* Ta3MoVSe10 [R3m], Vac_Se⁰ (site 2 of 10), 45-atom supercell: HSE06 net spin moment of the cell 11.09 μB, largest spin moment on one atom 1.877 μB
* ordered In0.75Al0.25P0.75Sb0.25 [Pm], Sb_i⁰, 32-atom supercell: r2SCAN+D4 (remark: doubtful: the moment doesn't fit the electron count, so bands are partly filled on this k-mesh) net spin moment of the cell 0.833 μB, largest spin moment on one atom 0.216 μB
* TiPt4Se5Te5 [P3m1], V_Te⁰ (site 3 of 5), 45-atom supercell: r²SCAN (remark: doubtful) net spin moment of the cell 0.382 μB
* LiScSi2O6 [C2/c], N_O (4-fold site), 1 out of 24: LMBJ net spin moment of the cell 1 μB, largest spin moment on one atom 0.597 μB
* Zr2TiS6 [P-3m1], N_S (site 2 of 3), 1 out of 24: HSE06+D3(BJ) (remark: doubtful) net spin moment of the cell 0.500 μB, largest spin moment on one atom 0.141 μB
* MnGe2 [I4/mcm], Zn_Mn, 1 out of 8: PBEsol (remark: doubtful: two programs disagree under PBEsol) net spin moment of the cell 7.271 μB
* SrBi2O4 [C2/m], Na_Sr, 1 out of 4: rev-vdW-DF2 net spin moment of the cell 0.999 μB, largest spin moment on one atom 0.310 μB
* CsCOF3 [P21/c], neutral F vacancy (4-fold site), 24-atom cell: BLYP net spin moment of the cell 1.001 μB, largest spin moment on one atom 0.308 μB
* FePO4 [C2221], Co substituting for Fe, 1 in 4: SCAN (remark: not the ground state) net spin moment of the cell 19 μB, largest spin moment on one atom 4.109 μB
* wurtzite zinc sulfide [P63mc], Rh_Zn, 1 out of 18: PBEsol net spin moment of the cell 3 μB, largest spin moment on one atom 1.484 μB
* plattnerite (lead dioxide), Cu_Pb, 1 out of 8: PBEsol (remark: doubtful: the moment doesn't fit the electron count, so bands are partly filled on this k-mesh) net spin moment of the cell 0.503 μB, largest spin moment on one atom 0.177 μB
* AuAgF6 [R-3], Hg_Au, 1 out of 4: PBEsol (remark: doubtful) net spin moment of the cell 0.477 μB, largest spin moment on one atom 0.069 μB